Simulation summary

Within CHGNet 0.3.0 (machine-learned potential), SrLu2S2H4 (I4/mmm) (+1% uniaxial strain along [100]) is found to have a lowest zone-center optical phonon frequency (negative if imaginary) of -124.2 cm^-1.

Within PET-OMat-S (machine-learned potential), TaRuNiCu (#47) ((001)-plane biaxial strain: -0.8%) is found to have a lowest zone-center optical phonon frequency (negative if imaginary) of 137.2 cm^-1.

Within LDA, Cs2HgClBr3 (Immm) is found to have a lowest zone-center optical phonon frequency (negative if imaginary) of 32.82 cm^-1.

LiCaAs (#194) was studied in PET-OMat-S (machine-learned potential), where its lowest zone-center optical phonon frequency (negative if imaginary) equals 68.88 cm^-1.

BaSr3SbBr5 (#44) ((010)-plane biaxial strain: -1.6%) was studied in PBEsol, where its lowest zone-center optical phonon frequency (negative if imaginary) equals 34.96 cm^-1.

Within PBEsol, ZnHfN2 (#141) is found to have a lowest zone-center optical phonon frequency (negative if imaginary) of -91.66 cm^-1, a direction-averaged optical dielectric constant of 9.560 and a zero-frequency electronic refractive index (directional average) of 3.092.

GeSi6C (#160) (under uniaxial strain of +2.4% in the [1-100] direction) was studied in r2SCAN, where its lowest zone-center optical phonon frequency (negative if imaginary) equals 90.96 cm^-1.

MgAl2Se4 (P-42m) was studied in PBEsol, where its lowest zone-center optical phonon frequency (negative if imaginary) equals 83.28 cm^-1, its direction-averaged optical dielectric constant equals 5.710, its orientation-averaged phonon thermal conductivity at 300 K equals 8.794 W/(m·K), its lattice contribution to the thermal conductivity normal to the c axis at 300 K equals 10.68 W/(m·K), its c-axis lattice thermal conductivity at 300 K equals 5.029 W/(m·K) and its directionally averaged lattice thermal conductivity at 300 K without isotope scattering equals 9.145 W/(m·K).

Within PET-OMat-S (machine-learned potential), trirutile-type MgBi2O6 ((001)-plane biaxial strain: +0.5%) is found to have a lowest zone-center optical phonon frequency (negative if imaginary) of -47.45 cm^-1.

Within HSE06, AlPO4 (aluminium phosphate) (#4) ((001)-plane biaxial strain: +1.2%) is found to have a lowest zone-center optical phonon frequency (negative if imaginary) of 10.32 cm^-1.

BaAg2Te2 (#164) was studied in PBEsol, where its lowest zone-center optical phonon frequency (negative if imaginary) equals 30.00 cm^-1.

Within SevenNet-l3i5 (machine-learned potential), TiTa2W (#123) (constrained to the TiTa2Cr lattice) is found to have a lowest zone-center optical phonon frequency (negative if imaginary) of 93.59 cm^-1.

Within HSE06, CsKCd2SPo2 (Cm) is found to have a lowest zone-center optical phonon frequency (negative if imaginary) of 37.74 cm^-1.

TeBr3 (Cm) (at 0.5 GPa) was studied in r²SCAN+D3(BJ), where its lowest zone-center optical phonon frequency (negative if imaginary) equals 34.11 cm^-1.

Within PET-MAD-S 1.6 (machine-learned potential), La7In (Fm-3m) (+1.5% uniaxial strain along [110]) (remark: doubtful: this method may have relaxed the cell to another structure than the given one) is found to have a lowest zone-center optical phonon frequency (negative if imaginary) of -31.67 cm^-1.

Ag2HfCl6 (R-3) was studied in PET-MAD-S 1.6+D3(BJ) (machine-learned potential), where its lowest zone-center optical phonon frequency (negative if imaginary) equals 40.59 cm^-1.